Computed values

According to r²SCAN, tetragonal Fe₇Co₁₁ (P4/mmm, No. 123) has a total magnetic moment of 40.46 μB per formula unit. At the GGA-PBE level, HgSi2S5 (I-4) shows a total magnetic moment of 0.00 μB per formula unit. According to r²SCAN+rVV10, monoclinic Tl₆Ti₂O₆S (P2₁/m, No. 11) has a total magnetic moment of 0.00 μB per formula unit. At the r²SCAN+rVV10 level, KAgGeF6 (P312) shows a total magnetic moment of 0.00 μB per formula unit. At the r²SCAN level, Sc3CoPt2 (P4/mmm) (remark: another spin order may be lower) shows a total magnetic moment of 0.83 μB per formula unit. According to r²SCAN, rhombohedral TiBiFe₂O₆ (R3, No. 146) (remark: not the ground state) has a total magnetic moment of 9.0 μB per formula unit. According to DFT-LDA, cubic NbRhCo₄ (F4̄3m, No. 216) has a total magnetic moment of 3.68 μB per formula unit. At the r²SCAN level, tetragonal Ti₄NiAg₄ (I4/mmm, No. 139) (remark: the magnetic order is undecided) shows a total magnetic moment of 0.00 μB per formula unit. According to r²SCAN+U, monoclinic LiYMn₃O₈ (Cm, No. 8) (remark: the magnetic order is undecided) has a total magnetic moment of 9.00 μB per formula unit. According to HSE, KLi2Bi (Pmmn) has a total magnetic moment of 0.00 μB per formula unit. At the r²SCAN level, Zr2CCl2 (P-3m1) shows a total magnetic moment of 0.00 μB per formula unit. At the r²SCAN+U level, Ba6Mg2MnHfMo2O18 (Immm) shows a total magnetic moment of 0.00 μB per formula unit.